{"formula": "TiVWN3", "sg": "P-6", "xc": "MACE-MPA-0 (machine-learned potential)", "remark": "without LO-TO splitting", "highest Γ-point phonon frequency [1/cm]": 565}
{"formula": "Co₃FeN₄", "sg": "#121", "xc": "r²SCAN", "main component Vzz of the EFG tensor at Fe [×10²¹ V/m²]": -0.98, "η of the EFG at Fe": 0.00, "main component Vzz of the EFG tensor at N [×10²¹ V/m²]": -0.56, "η of the EFG at N": 0.11, "unsigned quadrupole coupling constant (QCC) of N [MHz]": 0.275, "highest N NQR frequency [MHz]": 0.214}
{"formula": "MgIn3", "sg": "Pm-3m", "case": "(110) surface, ending in 2 In over MgIn", "xc": "r²SCAN", "vacuum work function [eV]": 4.0}
{"formula": "α-calcium pentafluoroaluminate", "case": "silicon-on-aluminum substitution", "xc": "r2SCAN with HSE06 band edges", "transition level (+/−) above Ev [eV]": 7.83, "transition level (+/−) below Ec [eV]": 1.80}
{"formula": "dehydroxylated pyrophyllite (Al₂Si₄O₁₁)", "sg": "#2", "xc": "HSE06+D3(BJ)", "computed band gap [eV]": 6.2}
{"formula": "UH2O4", "sg": "Cmce", "case": "+3% biaxial strain in the (100) plane", "xc": "HSE06", "computed Eg^dir [eV]": 4.043, "hole conductivity effective mass (directional harmonic mean) [m_e]": 1.378}
{"formula": "YPd₄Pt", "sg": "#12", "xc": "r²SCAN", "rigidity modulus [GPa]": 51.0, "Young modulus [GPa]": 138, "negative ratio of transverse to axial strain": 0.35, "ρ [g/cc]": 11.9, "inverse volume compressibility [GPa]": 158, "universal elastic anisotropy (AU)": 1.1}
{"formula": "Cs₂Li₂RhO₄", "sg": "#71", "xc": "r2SCAN shifted to the HSE06 gap", "computed E_onset − Eg [eV]": 0.83, "E_onset (direct absorption, α = 10/μm) [eV]": 3.04, "direct absorption coefficient at 589 nm [per μm]": 0.23, "ideal solar conversion efficiency of a 0.5 micron thick PV cell without phonon-assisted absorption [%]": 10.8}
{"formula": "Ho5Tm3Ir2In2", "sg": "F-43m", "xc": "r²SCAN", "incompressibility [GPa]": 73}
{"formula": "Ba₃Pd₇Al₂", "sg": "#166", "xc": "r²SCAN", "plasma frequency ωp [eV]": 3.15, "root-mean-square Fermi velocity [×10⁵ m/s]": 4.65, "resistivity–mean free path product (ρλ) [×10⁻¹⁶ Ω m²]": 24.4, "ωp,min [eV]": 2.64, "plasma frequency along the direction where it is highest [eV]": 3.98, "ρλ product along the best axis [×10⁻¹⁶ Ω m²]": 16.1}
{"formula": "TiRhAs", "sg": "#216", "case": "holes", "xc": "r2SCAN + spin-orbit coupling", "remark": "The undoped crystal's own electrons and holes change the coefficient by 10 μV/K or more up to 10¹⁸ per cm³ at 900 K, and the second set's often at heavier doping and lower temperature too. Those values hang on the gap, and on giving electrons and holes the same relaxation time. r2SCAN usually makes a gap too narrow. HSE06 gives these bands a gap of 1.59 eV", "maximum PF/τ at 300 K with a Seebeck coefficient of at least 100 μV/K in magnitude [×10¹⁰ W/(m K² s)]": 13}
{"formula": "C₃₄H₂₂S₄", "sg": "#12", "case": "at 1 GPa", "xc": "r2SCAN+D3(BJ)", "average electron effective mass [m_e]": 1.66}
{"formula": "(001) Nb₂Pt₃ surface", "sg": "#71", "case": "Pt-terminated, with Nb beneath", "xc": "r²SCAN", "mean in-plane tensile surface stress [N/m]": 2.6}
{"formula": "Mg₃ZnN₂O", "sg": "#123", "xc": "PBEsol", "remark": "without LO-TO splitting", "highest Γ-point phonon frequency [1/cm]": 738}
{"formula": "actinium iodide (AcI₃)", "sg": "#176", "xc": "r2SCAN+rVV10", "hull distance [meV atom⁻¹]": 0.0, "cohesive energy of the solid [eV atom⁻¹]": 3.89, "ρ [g/cc]": 6.03, "heat of formation with spin-orbit effects included [eV atom⁻¹]": -1.822}
{"formula": "CsMn(SCN)3", "sg": "P21/c", "xc": "r²SCAN", "rigidity modulus [GPa]": 6.1, "Young modulus [GPa]": 15.9, "negative ratio of transverse to axial strain": 0.30, "ρ [g/cc]": 2.42, "inverse volume compressibility [GPa]": 12.9, "universal elastic anisotropy (AU)": 1.9}
{"formula": "Ca₆HfS₈", "sg": "#225", "xc": "r²SCAN", "band gap pressure coefficient [meV/GPa]": -41.6, "computed dE_g/d ln V [eV]": 2.29, "computed V(∂Eg^dir/∂V) [eV]": 2.29, "inverse volume compressibility [GPa]": 55.1}
{"formula": "HfNbSi₂C₄", "sg": "#156", "case": "-2.25% biaxial strain in the (0001) plane", "xc": "HSE06", "remark": "without LO-TO splitting", "highest Γ-point phonon frequency [1/cm]": 844}
{"formula": "Ca₅Ga₂Sb", "sg": "#140", "xc": "r²SCAN", "incompressibility [GPa]": 35}
{"formula": "Cmcm ZrSi(111) deposited on P6₃/mmc Ho(0001)", "xc": "r2SCAN+rVV10", "ideal work of separation [J/m2]": 2.75, "smallest cross-interface atomic separation [Å]": 2.74, "contact potential difference Φ(ZrSi) − Φ(Ho) [eV]": 0.78}
{"formula": "Ca₃Pt₄Sn₄", "sg": "#217", "xc": "r²SCAN", "shortest Pt–Sn distance [Å]": 2.50, "shortest Ca–Sn distance [Å]": 3.33}
{"formula": "Ra₂AmOsO₆", "sg": "#225", "xc": "r²SCAN", "mean net atomic charge of Ra from Bader analysis [e]": 1.61, "mean net atomic charge of Am from Bader analysis [e]": 2.08, "mean net atomic charge of Os from Bader analysis [e]": 2.25, "mean net atomic charge of O from Bader analysis [e]": -1.26}
{"formula": "CsAs2Se4", "sg": "P-1", "xc": "r2SCAN+rVV10", "hull distance [meV atom⁻¹]": 6, "cohesive energy of the solid [eV atom⁻¹]": 3.01, "ρ [g/cc]": 4.93}
{"formula": "InAlP2", "sg": "I-42d", "xc": "r²SCAN", "unsigned quadrupole coupling constant (QCC) of Al [MHz]": 1.12, "highest Al NQR frequency [MHz]": 0.336, "main component Vzz of the EFG tensor at P [×10²¹ V/m²]": -2.13, "η of the EFG at P": 0.68}
{"formula": "HgIn₂NpCl₆", "sg": "#146", "xc": "r2SCAN+U", "net magnetization [Bohr magnetons per atom]": 0.3}
{"formula": "(101̄2) Co₃Al₂Si surface", "sg": "#164", "xc": "r²SCAN", "surface formation energy [J/m2]": 2.1}
{"formula": "aluminum nitride (AlN)", "sg": "#216", "xc": "r²SCAN", "Γ-point TO mode frequency [1/cm]": 664, "expt.": "zone-centre TO phonon 655 cm⁻¹ (zincblende)"}
{"formula": "Sr(OH)2", "sg": "Pnma", "xc": "r²SCAN", "computed smallest direct band-gap energy Eg,dir [eV]": 4.93}
{"formula": "strontium samarium oxide (SrSm₂O₄)", "sg": "#62", "xc": "r2SCANh", "remark": "4f levels left out", "computed smallest direct band-gap energy Eg,dir [eV]": 4.80, "bandgap calculated with spin–orbit coupling (SOC) [eV]": 4.78}
{"formula": "Pd₆Pt₂Bi", "sg": "#12", "xc": "r²SCAN", "main component Vzz of the EFG tensor at Bi [×10²¹ V/m²]": -8.73, "η of the EFG at Bi": 0.41, "unsigned quadrupole coupling constant (QCC) of Bi [MHz]": 89.0, "highest Bi NQR frequency [MHz]": 14.6}
{"formula": "La₄NS₃", "sg": "#139", "xc": "r²SCAN", "shortest La–N distance [Å]": 2.53, "shortest La–S distance [Å]": 2.86}
{"formula": "Zr₅S₈", "sg": "#166", "case": "chlorine-on-sulfur substitution (4-fold site), 1 in 32", "xc": "HSE06", "remark": "doubtful: the cells may differ in a second way, such as a distortion that only some of them made, so their differences needn't come from the stated change", "electronic density of states near the Fermi level (within about 0.4 eV) [states/eV per atom]": 0.192}